Calculated properties

GaSbO4 (space group Pnc2) by DFT (PBEsol) (remark: doubtful) → CBM effective mass 0.21 m_0
PdCrSbO6 (space group P42nm) by r2SCAN+U → mh* (ab plane) 8.6 m_0
Ti6MoCo5 (space group Immm) by SevenNet-0 (machine-learned potential) → wavenumber of the lowest-lying optical phonon at the Brillouin zone centre (negative if imaginary) 62.03 cm-1
Zr2Sn (space group P63/mmc) by PET-MAD-S 1.6 (machine-learned potential) → shear modulus (VRH average) 52.32 GPa, Hill-averaged Young's modulus 134.7 GPa, total-energy difference E − E_I4/mcm -50.97 meV atom⁻¹, Poisson's ratio (Hill) 0.288, polycrystalline longitudinal sound velocity 4.819 km/s, transverse wave speed cT in a polycrystalline solid 2.631 km/s
TeSe2 (space group P21), electrons as charge carriers by r2SCAN + SOC (remark: The undoped crystal's own electrons and holes change the coefficient by 10 μV/K or more up to 10¹⁹ per cm³ at 900 K, and the second set's often at heavier doping and lower temperature too. Those values hang on the gap, and on giving electrons and holes the same relaxation time. r2SCAN usually makes a gap too narrow. HSE06 gives these bands a gap of 1.25 eV) → Seebeck coefficient α for a doping density of 1e+18/cm³ at 900 K -259 μV K⁻¹, Seebeck coefficient α for a doping density of 1e+19/cm³ at 900 K -486 μV K⁻¹, Seebeck coefficient α for a doping density of 1e+20/cm³ at 900 K -302 μV K⁻¹, Seebeck coefficient α for a doping density of 1e+21/cm³ at 900 K -124 μV K⁻¹
Y2RhGe3 (space group Pmm2) by DFT (r2SCAN) → interband contribution to ε2 at 0.5 eV 56, interband contribution to ε2 at 0.75 eV 31, interband contribution to ε2 at 1 eV 30, interband contribution to ε2 at 1.25 eV 26, interband contribution to ε2 at 1.5 eV 24, interband contribution to ε2 at 2 eV 19
Rb2TeSe2 (space group Imm2) by r2SCAN+rVV10 shifted to the HSE06 gap → index of refraction along a at a wavelength of 589 nm 3.78, index of refraction for b-polarized light (589 nm) 2.02, c-axis refractive index at 589 nm 4.07
W2Te (space group C2/m) by DFT (PBEsol) → mean density of states in a window of roughly ±0.4 eV centred on EF 0.557 states/eV per atom
zinc-blende CdTe, at 1 GPa by DFT (r2SCAN) (remark: doubtful: two programs disagree under PBEsol) → average linear thermal expansion coefficient at room temperature 4.254 ppm/K [experiment: CdTe (cubic, F-43m) at ambient pressure: linear thermal expansion coefficient 5 10⁻⁶/K]
MnPS3 (space group R-3) by hybrid DFT (HSE06) → theoretical bandgap 3.07 eV [experiment: MnPS3 (monoclinic, C2/m): optical gap 3.0 eV]
Ar(111) on top of Bi2Te3(0001) by r2SCAN+rVV10 → W_sep 0.108 J m-2, minimum atom–atom distance between film and substrate 3.98 angstrom, interfacial dipole energy -0.0823 eV
Sc3Rh4Ga8 (space group Fm-3m) by DFT (r2SCAN) → perceptual lightness L* 74, a* coordinate in CIELAB color space -3, CIE 1976 b* coordinate 4, CIELAB chroma 5